Al<sub>2</sub>Rb<sub>2</sub>As<sub>2</sub>O [P-1, No. 2] by SevenNet-0+D3(BJ) (machine-learned potential) -> volume 24 Å³ per atom
ScPbCsI<sub>6</sub> [P312, No. 149] by r2SCAN+rVV10 -> volume 49 Å³ per atom
Al<sub>4</sub>Sc<sub>2</sub>Ba<sub>6</sub>O<sub>15</sub> [P2/c, No. 13] by r2SCAN meta-GGA -> volume 15 Å³ per atom
SnAuIn [I4/mmm, No. 139] by AM05 -> volume 23 Å³ per atom
MoPtTe<sub>4</sub> [P-6m2, No. 187] by rVV10 -> volume 27 Å³ per atom
Y<sub>6</sub>C<sub>3</sub>Se<sub>2</sub>S [C2/m, No. 12], at p = 1.5 GPa by r2SCAN meta-GGA -> volume 20 Å³ per atom
Cu2GaSnTe4 [I-42m] by r2SCAN+rVV10 -> volume 29 Å³ per atom
ZnAg<sub>2</sub>SiS<sub>2</sub>Te<sub>2</sub> [Pm, No. 6] by HSE06 hybrid DFT -> volume 25 Å³ per atom